Computed values

Nb$_2$O$_5$(110) with a Ni(001) overlayer; r²SCAN+rVV10; spacing: 1.53 Å
ZnO(10$\bar{1}$0) with a Pb(111) overlayer; r²SCAN+rVV10; spacing: 2.42 Å
LaScO$_3$(001) with an Au(111) overlayer; r²SCAN+rVV10; spacing: 2.32 Å
PbWO$_4$(001) with a Sb(0001) overlayer; r²SCAN+rVV10; spacing: 2.74 Å
YAlO$_3$(001) with a Sb(0001) overlayer; r²SCAN+rVV10; spacing: 2.61 Å
graphite-structured C(0001) with a Ni(111) overlayer; r²SCAN+rVV10; spacing: 3.13 Å
CaZrO$_3$(001) with a Fe(110) overlayer; r²SCAN+rVV10; spacing: 1.49 Å
TiN(001) on LaScO3(010) (orthorhombic perovskite structure); r²SCAN+rVV10; spacing: 2.15 Å
V(110) on TaN-ended Ta2N(−12−11) (ε-Fe2N structure); r²SCAN+rVV10; spacing: 1.36 Å
MgWO$_4$($\bar{1}$11) with a Mo(110) overlayer; r²SCAN+rVV10; spacing: 1.68 Å
SrSnO$_3$(001) with a Rh(001) overlayer; r²SCAN+rVV10; spacing: 1.49 Å
anatase-structured TiO$_2$(001) with an Os(0001) overlayer; r²SCAN+rVV10; spacing: 2.02 Å
Mo$_2$C(101) with an AgMg(110) overlayer; r²SCAN+rVV10; spacing: 2.02 Å
K(110) on HfO2(−111) (baddeleyite structure); r²SCAN+rVV10; spacing: 1.92 Å
Pt(001) on In2O3(11−20) (corundum structure); r²SCAN+rVV10; spacing: 1.34 Å
CeO$_2$(111) with a NiAl(110) overlayer; r²SCAN+rVV10; spacing: 1.39 Å
tetragonal zirconia-structured HfO$_2$(101) with an Ir(111) overlayer; r²SCAN+rVV10; spacing: 2.06 Å
Ag(001) on ZrO2(−111) (baddeleyite structure); r²SCAN+rVV10; spacing: 1.93 Å
MgF$_2$(100) with an Al(111) overlayer; r²SCAN+rVV10; spacing: 2.54 Å
LaPO$_4$(010) with an Au(111) overlayer; r²SCAN+rVV10; spacing: 2.31 Å
PdSi(011) with a Re(0001) overlayer; r²SCAN+rVV10; spacing: 1.92 Å
KBr(110) with a Mo(110) overlayer; r²SCAN+rVV10; spacing: 2.42 Å
NaCl(001) with a Fe(110) overlayer; r²SCAN+rVV10; spacing: 2.79 Å
Y$_2$SiO$_5$(001) with an Au(111) overlayer; r²SCAN+rVV10; spacing: 2.41 Å